formula; space group; system; method; Seebeck coefficient at 900 K and a carrier concentration of 1e+18 cm⁻³ [μV/K]; Seebeck coefficient at 900 K and a carrier concentration of 1e+19 cm⁻³ [μV/K]; Seebeck coefficient at 900 K and a carrier concentration of 1e+20 cm⁻³ [μV/K]; Seebeck coefficient at 900 K and a carrier concentration of 1e+21 cm⁻³ [μV/K]
hexagonal LuAuSi (lutetium gold silicide); P-6m2; electrons as charge carriers; HSE06 + SOC; -21; -21; -23; -38